First-principles data

At the LDA+U level, GeCl2 [P-3m1] shows a cell volume (Z = 1) of 71.33 Å³.
At the DFT-LDA level, BaSr2S3 [P-3m1] shows a cell volume (Z = 1) of 164.4 Å³.
At the r2SCAN+rVV10 level, Mn3Si [Pm-3m] shows a cell volume (Z = 1) of 47.59 Å³.
According to r2SCAN meta-GGA, BiZn2VO6 [Pnma] has a cell volume of 526.8 Å³, a number of atoms in the cell of 40 and a volume per atom of 13.17 Å³.
According to GGA-PBE, NiBO3 [R-3] has a cell volume (hexagonal axes) of 254.7 Å³ and a number of formula units Z of 6.
According to r2SCAN meta-GGA, Li2MgSiC2 [I-42d] has a cell volume (Z = 4) of 236.4 Å³.
At the SevenNet-l3i5 (machine-learned potential) level, RbCuScN2 [P-4m2] shows a cell volume (5 atoms) of 95.75 Å³ and a volume per atom of 19.15 Å³.
At the GGA-PBE level, Mo shows a cell volume (2 atoms) of 31.50 Å³ and a volume per atom of 15.75 Å³.
At the HSE06 hybrid DFT level, Ru2Pt7 [P-31m] shows a cell volume (Z = 1) of 132.3 Å³ and a volume per atom of 14.70 Å³.
At the DFT-LDA level, Al3Ga4As7 [R3m] shows a cell volume (hexagonal axes) of 935.4 Å³ and a number of atoms in the cell of 42.
According to PET-OMAD-S (machine-learned potential), Cs2KInBrCl3 [Pm] has a cell volume of 292.6 Å³ and a number of formula units Z of 1.
At the MACE-MPA-0+D3(BJ) (machine-learned potential) level, Mg2SeCl2 [P-3m1] shows a cell volume (Z = 1) of 106.2 Å³ and a volume per atom of 21.23 Å³.
According to r2SCAN meta-GGA, Na5AmTaP4 [Cc] has a cell volume of 1071 Å³, a number of formula units Z of 4 and a volume per atom of 24.34 Å³.
According to r2SCAN meta-GGA, AcGe2 [I41/amd] has a cell volume (12 atoms) of 314.3 Å³ and a volume per atom of 26.19 Å³.
According to GGA-PBEsol, 3R beta-CuCNS [R3m] has a cell volume (hexagonal axes, 12 atoms) of 199.7 Å³.
According to r2SCAN meta-GGA, NaMnSi [P4/nmm] has a cell volume of 120.4 Å³ and a number of formula units Z of 2.
According to GGA-PBEsol, YCo2SiAs [I4mm] has a cell volume (Z = 2) of 146.4 Å³ and a volume per atom of 14.64 Å³.
At the GGA-PBE level, FeTaS4 [Cmmm] shows a cell volume of 219.4 Å³, a number of atoms in the cell of 12 and a volume per atom of 18.29 Å³.
At the r2SCAN+rVV10 level, KPdPSe4 [I4/mcm] shows a cell volume of 829.4 Å³ and a number of atoms in the cell of 28.
According to r2SCAN meta-GGA, LiCu2P2 [I4/mmm] has a cell volume of 141.1 Å³ and a number of atoms in the cell of 10.
According to r2SCAN meta-GGA, CuZrTe2 [P-3m1] has a cell volume (4 atoms) of 93.68 Å³ and a volume per atom of 23.42 Å³.
At the MACE-MPA-0 (machine-learned potential) level, Ho2O3 [P-3m1] (remark: not the ground state) shows a cell volume (5 atoms) of 67.13 Å³.
At the GFN1-xTB (tight binding) level, Ga5P2As3 [R3m] shows a cell volume (hexagonal axes) of 700.6 Å³ and a number of atoms in the cell of 30.
At the r2SCAN meta-GGA level, Co2ZnGe2 [P-3m1] shows a cell volume (5 atoms) of 66.00 Å³.